Simulation summary

When orthorhombic Br3 I2 In4 Tl1 (space group Imm2, orthorhombic) is calculated with r2SCAN, the cell volume (Z = 2) is 779.1 Å³ and the volume per atom is 38.96 Å³.
We ran vdW-DF3-opt1 on VRe (space group Imma) and found that its volume of the conventional unit cell is 109.7 Å³ and its number of formula units Z is 4.
We ran r2SCAN on monoclinic As1 In8 P3 Pb2 (space group Pm, monoclinic) and found that its unit cell volume is 351.9 Å³ and its number of formula units Z is 1.
When rhombohedral Bi1 C1 O3 (space group R-3m, rhombohedral) is calculated with MACE-MPA-0+D3(BJ) (machine-learned potential), the volume of the unit cell (hexagonal axes, Z = 6) is 417.2 Å³.
We ran WC on tetragonal Cu1 Mn1 (space group P4/mmm, tetragonal) and found that its conventional cell volume is 23.92 Å³, its number of formula units Z is 1 and its volume per atom is 11.96 Å³.
We ran PBEsol on hexagonal Te1 Zn1 (space group P6_3/mmc, hexagonal) and found that its unit cell volume is 91.32 Å³ and its number of atoms in the cell is 4.
We ran r2SCAN on cubic Au1 Ga1 Li1 Sc1 (space group F-43m, cubic) and found that its unit-cell volume is 259.7 Å³ and its number of formula units Z is 4.
When monoclinic Nb1 O8 Ti3 (space group C2/m, monoclinic) is calculated with PBEsol, the unit cell volume is 257.0 Å³, the number of atoms in the cell is 24 and the volume per atom is 10.71 Å³.
When β-Na2S2 is calculated with PBEsol, the unit-cell volume (Z = 2) is 173.8 Å³.
When YLuScAlO6 (space group R3) is calculated with MACE-MPA-0 (machine-learned potential), the cell volume (hexagonal axes, 30 atoms) is 363.2 Å³ and the volume per atom is 12.11 Å³.
When orthorhombic C2 Li1 N3 (space group Cmc2_1, orthorhombic) is calculated with r2SCAN, the unit-cell volume is 147.8 Å³ and the number of atoms in the cell is 24.
When tetragonal C2 Fe1 La1 Mo1 (space group I-4m2, tetragonal) is calculated with MACE-MPA-0 (machine-learned potential), the unit-cell volume (Z = 2) is 141.5 Å³.
We ran r2SCAN on monoclinic Li5 Nb1 O5 (space group C2/m, monoclinic) and found that its volume of the conventional unit cell (22 atoms) is 211.6 Å³.
When triclinic Ir2 Ni3 Zn1 (space group P-1, triclinic) is calculated with r2SCAN, the unit-cell volume is 147.8 Å³ and the number of atoms in the cell is 12.
We ran r2SCAN on Ti4Nb3C2N5 (space group R-3m) and found that its cell volume V (hexagonal axes, Z = 3) is 428.0 Å³.
We ran r2SCAN on CuAgB2Se4 (space group P-1) and found that its volume of the unit cell (8 atoms) is 159.2 Å³ and its volume per atom is 19.90 Å³.
When tetragonal Ag1 Sb1 Se2 (space group P4mm, tetragonal) is calculated with rev-vdW-DF2, the cell volume (Z = 1) is 97.79 Å³ and the volume per atom is 24.45 Å³.
We ran r2SCAN on cubic Ba1 Pt1 Si1 (space group P2_13, cubic) and found that its unit cell volume is 297.7 Å³ and its number of atoms in the cell is 12.
We ran r2SCAN on Sr8Cu4Mn6O15S4 (space group C2/m) and found that its volume of the unit cell (74 atoms) is 1033 Å³.
We ran PBE on galena (PbS) and found that its cell volume is 216.5 Å³, its number of atoms in the cell is 8 and its volume per atom is 27.07 Å³.
When MgCu2SiS2Te2 (space group C2) is calculated with r2SCAN, the unit cell volume is 364.9 Å³, the number of atoms in the cell is 16 and the volume per atom is 22.81 Å³.
We ran r2SCAN+SOC on orthorhombic C1 Ge3 Pb4 (space group Amm2, orthorhombic) and found that its unit cell volume (Z = 2) is 502.5 Å³ and its volume per atom is 31.40 Å³.
When Co2Ga (space group Cmmm) is calculated with PBEsol, the volume of the conventional unit cell (6 atoms) is 67.82 Å³.
We ran TM on rhombohedral Al1 Mg2 O6 V1 (space group R3, rhombohedral) and found that its conventional cell volume (hexagonal axes, 30 atoms) is 288.8 Å³.
When CuAu-ordered AgInSe2 is calculated with PBEsol, the cell volume V is 109.1 Å³ and the number of atoms in the cell is 4.
We ran LDA on fcc Au and found that its unit cell volume is 66.56 Å³ and its number of atoms in the cell is 4.
When NaScAg2Cl6 (space group R3) is calculated with r2SCAN, the volume of the conventional unit cell (hexagonal axes, Z = 3) is 717.9 Å³.
When hexagonal Cu1 K1 Te1 (space group P6_3/mmc, hexagonal) is calculated with optB86b-vdW, the conventional cell volume is 169.5 Å³ and the number of atoms in the cell is 6.
We ran revPBE on Pt (space group Fm-3m) and found that its unit cell volume is 63.41 Å³ and its number of atoms in the cell is 4.
When tetragonal Co1 Ge1 Ta4 (space group I422, tetragonal) is calculated with PET-OMat-S (machine-learned potential), the conventional cell volume is 195.3 Å³ and the number of formula units Z is 2.
We ran LDA on orthorhombic Bi1 In4 Sb3 (space group Pmm2, orthorhombic) and found that its unit-cell volume (Z = 1) is 275.4 Å³.
When La2Ni2Ag (space group Immm) is calculated with r2SCAN+rVV10, the unit cell volume is 207.7 Å³, the number of formula units Z is 2 and the volume per atom is 20.77 Å³.